{"formula": "K3Pa2PuTe6", "sg": "C2/m", "xc": "HSE06", "theoretical gap of one spin [eV]": 2.34}
{"formula": "Ag2AsO4", "sg": "Fddd", "xc": "HSE06", "theoretical gap of one spin [eV]": 2.73}
{"formula": "Na2MnNpTe4", "sg": "P2/m", "xc": "HSE06", "theoretical gap of one spin [eV]": 2.30}
{"formula": "Rh2RuO6", "sg": "P4_2/mnm", "xc": "HSE06", "theoretical gap of one spin [eV]": 1.61}